DFT results

Task: estimate the r2SCAN+rVV10 result for calcite-type iron(III) borate [#167].
Answer: total spin moment 0.00 μB per formula unit

Q: What does r2SCAN+U give for tetragonal Ac2 Al1 Fe1 O6 [#127]?
A: The total spin moment is 0.00 μB per formula unit.

Task: estimate the optB86b-vdW result for Co4AgCu3 [I4/mmm] (remark: another spin order may be lower).
Answer: total spin moment 6.82 μB per formula unit

Task: estimate the TPSS result for orthorhombic Co1 Ir1 Ni1 Ti1 [#47].
Answer: total spin moment 1.14 μB per formula unit

Q: What does DFT-r2SCAN give for L10 iron palladium?
A: The total spin moment is 3.49 μB per formula unit.

Q: What does DFT-r2SCAN give for cubic ZrH (zirconium monohydride) [#227]?
A: The total spin moment is 0.00 μB per formula unit.

Q: What does TPSS give for hexagonal YMn6Sn6 (Y166) [#191]?
A: The total spin moment is 12.87 μB per formula unit.

Q: What does DFT-r2SCAN give for cubic Mo1 Re1 V2 [#225]?
A: The total spin moment is 0.00 μB per formula unit.

Q: What does DFT-r2SCAN give for orthorhombic CdTeO4 (cadmium tellurate) [#60]?
A: The total spin moment is 0.00 μB per formula unit.

Task: estimate the DFT-r2SCAN result for tetragonal B1 N1 Ti2 [#141].
Answer: total spin moment 0.00 μB per formula unit

Q: What does r2SCAN+rVV10 give for rhombohedral Ge1 Sc4 Se3 [#166]?
A: The total spin moment is 0.00 μB per formula unit.

Task: estimate the PBEsol+SOC result for orthorhombic Co5 Zn3 [#65].
Answer: total spin moment 6.65 μB per formula unit

Task: estimate the r2SCAN+rVV10 result for monoclinic Bi2 F6 I1 Rb1 [#12].
Answer: total spin moment 0.00 μB per formula unit

Q: What does DFT-r2SCAN give for cubic Ge1 Rh1 Ta1 [#216]?
A: The total spin moment is 0.00 μB per formula unit.

Task: estimate the DFT-r2SCAN result for monoclinic Be7 Hg1 Te8 [#6].
Answer: total spin moment 0.00 μB per formula unit

Q: What does r2SCAN+rVV10 give for tetragonal Li1 Pr1 Te1 [#139] (remark: 4f moments left out)?
A: The total spin moment is 0.00 μB per formula unit.

Q: What does DFT-HSE06 give for tetragonal Cs2 F4 Ni1 [#139]?
A: The total spin moment is 0.00 μB per formula unit.

Task: estimate the r2SCAN+U result for triclinic Co1 F4 Na1 [#1].
Answer: total spin moment 1.33 μB per formula unit

Task: estimate the DFT-PBE result for FeCo2Ni [P4/mmm].
Answer: total spin moment 6.60 μB per formula unit

Task: estimate the TPSS result for tetragonal Nb1 O6 Pb2 Ru1 [#123] (remark: another spin order may be lower).
Answer: total spin moment 1.07 μB per formula unit

Task: estimate the DFT-r2SCAN result for trigonal Mn3 Os1 Ru5 Sn3 [#156].
Answer: total spin moment 0.00 μB per formula unit

Q: What does DFT-HSE06 give for chalcopyrite copper indium ditelluride?
A: The total spin moment is 0.00 μB per formula unit.

Q: What does DFT-PBE give for orthorhombic Ni1 Sb1 Zr1 [#62]?
A: The total spin moment is 0.00 μB per formula unit.

Q: What does DFT-r2SCAN give for tetragonal Ga3 Mn2 Ru1 [#123]?
A: The total spin moment is 0.00 μB per formula unit.